Calculated properties

With a learned potential, harmonic, at constant volume, without any electrons' part, on a structure that the potential relaxed and DFT didn't, we obtain for triclinic Ag$_2$NOF$_7$ (P1) (element: O) a lattice specific heat C$_v$ at 298 K (harmonic phonons, ML potential) of 224 J/(mol K). With PET-MAD, harmonic, at constant volume, on a structure that the potential relaxed and DFT didn't, we obtain for PdGa2Se4 (Pnnm) a lattice specific heat C$_v$ at 298 K (harmonic phonons, ML potential) of 165.2 J/(mol K).